| Compound | Space group | Functional | Result |
|---|---|---|---|
| NbTi2Mo5 | I4/mmm | DFT (PBEsol) | cell volume 247.8 Å³; number of atoms in the cell 16 |
| CuGa2PSe2 | I-4m2 | DFT (r2SCAN) | cell volume (Z = 2) 255.2 Å³; volume per atom 21.27 Å³ |
| NaPaF₆ | Fm3̄m | DFT (r2SCAN) | cell volume (32 atoms) 670.1 Å³ |
| γ-Cu₃Sn | - | DFT (PBEsol) | cell volume (16 atoms) 221.9 Å³ |
| ZnCd3Hg2S6 | P1 | Stillinger-Weber (force field) | cell volume 288.5 Å³; number of atoms in the cell 12 |
| rock salt NbC | - | PET-OMat-S (machine-learned potential) | cell volume (Z = 4) 91.40 Å³ |
| B₂GaAl₂N₅ | I4̄m2 | PET-OMAD-S+D3(BJ) (machine-learned potential) | cell volume 170.3 Å³; number of formula units Z 2; volume per atom 8.516 Å³ |
| Zn₄S₃Te | R3m | hybrid DFT (HSE06) | cell volume (hexagonal axes) 529.8 Å³; number of formula units Z 3 |
| Ba₅Pd₄Cu₄ | Immm | r²SCAN+rVV10 | cell volume (26 atoms) 677.0 Å³; volume per atom 26.04 Å³ |
| NiAg₄ | I4/m | DFT (PBEsol) | cell volume 153.6 Å³; number of atoms in the cell 10 |
| CsRbAg₂Te₂ | P3̄m1 | r²SCAN+D3(BJ) | cell volume 210.7 Å³; number of formula units Z 1; volume per atom 35.11 Å³ |
| SrCuSF | P4/nmm | DFT (PBEsol) | cell volume (8 atoms) 130.5 Å³; volume per atom 16.31 Å³ |
| ordered Mg₀.₅Hg₀.₅F₂ | Cmmm | DFT (LDA) | cell volume (12 atoms) 158.0 Å³ |
| Sn₂C₅Si | Pmm2 | vdW-DF2 | cell volume (Z = 1) 120.5 Å³ |
| Mo₇Tc₂Sn | P4/nmm | r²SCAN+rVV10 | cell volume 324.2 Å³; number of atoms in the cell 20; volume per atom 16.21 Å³ |
| TaNb₂Mn₈Al | P3m1 | DFT (r2SCAN) | cell volume 169.7 Å³; number of atoms in the cell 12 |
| NaLiZrSe3 | C2/m | hybrid DFT (HSE06) | cell volume 537.7 Å³; number of formula units Z 4; volume per atom 22.40 Å³ |
| chalcopyrite CdSnP₂ | - | DFT (PBEsol) | cell volume 401.4 Å³; number of formula units Z 4; volume per atom 25.09 Å³ |
| ZnHg₂Te₃ | I4̄m2 | DFT (PBEsol) | cell volume 386.2 Å³; number of atoms in the cell 12 |
| Sr₂HfS₄ | Pbam | DFT (PBEsol) | cell volume (Z = 2) 337.1 Å³ |
| Ag4SnGe3P4H12I8Br4 | P1 | hybrid DFT (HSE06) | cell volume 1026 Å³; number of formula units Z 1 |
| Ni3AuC | R-3m | SevenNet-0 (machine-learned potential) | cell volume (hexagonal axes, 15 atoms) 171.6 Å³; volume per atom 11.44 Å³ |
| Li6TeS2 | P-3m1 | HSE06+D3 | cell volume (9 atoms) 145.6 Å³ |
| PbMn₂N₃ | Cmcm | PET-OMat-S (machine-learned potential) | cell volume (24 atoms) 340.6 Å³ |
| Pd₈SnBi₂ | C2/m | DFT (r2SCAN) | cell volume (Z = 2) 383.0 Å³ |
| Ge₂N₂O | Cmc2₁ | DFT (r2SCAN) | cell volume (20 atoms) 276.0 Å³ |
| Ga₃N₂Sb | P3m1 | DFT (PBEsol) | cell volume 192.6 Å³; number of formula units Z 2; volume per atom 16.05 Å³ |
| Sr2InGe | Amm2 | r²SCAN+rVV10 | cell volume 255.8 Å³; number of formula units Z 2; volume per atom 31.98 Å³ |
| Ta₃HfC₄ | P4/mmm | DFT (r2SCAN) | cell volume 91.21 Å³; number of formula units Z 1 |
| Li6Ni9(PO4)8 | P-1 | r²SCAN+U | cell volume 550.0 Å³; number of atoms in the cell 55 |
| PbIBr₂ | C2/m | optB86b-vdW | cell volume (Z = 4) 634.6 Å³ |
| Pb₂CdH₆ | I4/mmm | MS2 | cell volume 222.7 Å³; number of formula units Z 2 |